Computed values

r2SCAN+U run on triclinic SnFeF6 in #2 finished: ΘCW = -8.5 K
HSE06 run on K2UBr6 in P-31m finished: calculated monolayer band gap = 3.18 eV
r2SCAN+rVV10 run on I-43d Y2C3(100) on Cmcm CaAg(001) finished: work of separation per unit area = 1.63 J m-2, minimum atom–atom distance between film and substrate = 2.40 angstrom, work function difference (Y2C3 minus CaAg) = -0.35 eV
r2SCAN+rVV10 run on rhombohedral Bi4Ir in #166 finished: interband imaginary permittivity ε″ at 3 eV = 19, interband imaginary permittivity ε″ at 5 eV = 10
r2SCAN run on tetragonal PtRhNi2 in #139 finished: mean interband ε″ (800–2500 nm) = 49
r2SCAN run on tetragonal Pt3Ni in #139 finished: electric field gradient (EFG) Vzz at nickel nuclei = -1.62 ×10²¹ V/m², asymmetry parameter of the electric field gradient at Ni = 0.00, abs(CQ) for Ni = 6.34 MHz, highest nuclear quadrupole resonance frequency of nickel = 3.17 MHz
r2SCAN run on triclinic Cu6Pt5 in #1 finished: Fermi-level DOS including spin-orbit effects = 0.61 per eV per atom, SOC-corrected cohesive energy = 4.59 eV/atom
HSE06 run on hexagonal SnAuLa in #186 finished: calculated SOC-corrected band gap = 0.00 eV
HSE06 run on rhombohedral NdRbTe2 in #166 finished: undoped conductivity σ divided by scattering time τ at 900 K = 8e-05 ×10¹⁸ per Ω m s
r2SCAN+rVV10 run on monoclinic Th4GeAsS2 in #10 finished: plasma frequency ωp = 4.12 eV, rms electron group velocity at EF = 5.38 ×10⁵ m/s, interconnect figure of merit ρλ = 16.5 ×10⁻¹⁶ Ω m², min. plasma freq. = 3.99 eV, maximum plasma frequency = 4.22 eV, ρλ product along the best axis = 15.8 ×10⁻¹⁶ Ω m²
r2SCAN+rVV10 run on tetragonal TlRb3I4 in #139 finished: E above hull = 9 meV per atom, atomisation energy per atom = 2.79 eV/atom, theoretical density = 4.29 g/cc, ΔEf with SOC = -1.422 eV/atom
r2SCAN run on cubic PtCa6O8 in #225, at 600 K finished: size of cubic forces relative to harmonic forces in per cent for classical thermal motion = 25, Γ_4ph as a percentage of Γ_total for heat-carrying phonons = 8, percentage of lattice thermal conductivity from wave-like tunnelling = 10